Simulation summary

## cubic TiNbAl2 (space group Fm-3m)
GGA-PBEsol results
lowest q = 0 optical phonon frequency ν_opt (minus sign if imaginary): 155.6 cm⁻¹

## bilayer Ca2CuO2Br2
r2SCAN+rVV10 results
remark: this method failed a lab check: normal stiffness
normal stiffness: 36.8 GPa/nm

## ScS (100) on top of YZn (100), lattice match 2
r2SCAN+rVV10 results
work of separation: 2.00 J/m2
minimum atom–atom distance between film and substrate: 2.70 angstrom
contact potential difference: -0.305 eV

## LiTlThCl6 (space group P-31c)
r2SCAN+rVV10 results
zz component of the Th electric-field-gradient tensor in its principal axis system: 3.56 ×10²¹ V/m²
Th-site field-gradient asymmetry parameter: 0.00
magnitude of the Th quadrupole coupling constant: 268 MHz
highest Th NQR frequency: 80.4 MHz
zz component of the Cl electric-field-gradient tensor in its principal axis system: -2.60 ×10²¹ V/m²
Cl-site field-gradient asymmetry parameter: 0.92

## cubic Cs2NaWCl6 (space group Fm-3m)
r2SCAN+U+rVV10 results
splitting between the top valence band and the next same-spin band: 0.13 eV

## film of Lu2O3 on Si (100)
r2SCAN with hybrid band edges results
remark: a learned potential made the glass; this method failed its lab check
VBO (Si − Lu2O3): 2.68 eV
internal photoemission barrier: 2.94 eV
experiment: the interface of Si with Lu2O3: valence band offset 3 eV (Si's edge is the higher, film, XPS)

## monoclinic Ba2SrB2O6(100) (space group C2/m), 8.5 Å thick layer
GGA-PBEsol results
E_surf: 0.80 J/m2

## cubic BaPtO3 (space group Pm-3m)
r²SCAN results
minimum principal-axis plasma energy ħω_p,min: 4.86 eV
ωp,mid/ωp,max (principal values): 1
α_sol (flat surface): 47 %
light transmittance τv of a layer of thickness 200 nm under daylight illumination: 0.00 %
plasmonic FOM (−Re ε/Im ε) at 555 nm: 0.25
reflectance R at λ = 555 nm: 31 %

## hexagonal LaAgIn (space group P-62m)
r²SCAN results
ρλ product along the least favorable axis: 37.2 ×10⁻¹⁶ Ω m²

## NiAs-type CrSe (space group P63/mmc)
r²SCAN results
G: 22 GPa
Young's modulus: 61 GPa

## tetragonal Co2Pt4CuAu (space group P4mm)
r²SCAN results
saturation magnetisation μ_0M_s: 0.54 T
spin polarisation at the Fermi level: -53 %

## V2AlC (0001)/ZnO2H2 (001) interface
r2SCAN+rVV10 with HSE06 band edges results
remark: this method failed a lab check: a barrier's change between two metals on one substrate
ΦBn: 0.913 eV
ΦBp: 4.01 eV

## tetragonal BeCdSnSiP4 (space group I-4)
GGA-PBEsol results
lowest q = 0 optical phonon frequency ν_opt (minus sign if imaginary): 91.07 cm⁻¹
direction-averaged optical dielectric constant: 11.37
isotropically averaged refractive index n(λ → ∞): 3.371

## tetragonal Na5LiO2Se (space group P4/mmm)
r2SCAN + spin-orbit coupling results
spin-splitting energy ΔE (VB): 0.00 meV
valence-band spin-splitting coefficient α: 0.00 eV Å
conduction band spin-splitting energy: 0.00 meV
conduction-band spin-splitting constant α: 0.00 eV Å

## trigonal SrNiCoF6 (space group P-31c)
r2SCAN+U results
Ni local moment: 1.75 Bohr magnetons
Co local moment: 2.65 Bohr magnetons
F local moment: 0.06 Bohr magnetons

## LuCuS2 (space group Pnma)
r²SCAN results
electron mass parallel to the b-axis: 0.30 m_0
a-axis electron effective mass: 2.2 m_0
electron effective mass me* along the c direction: 2.2 m_0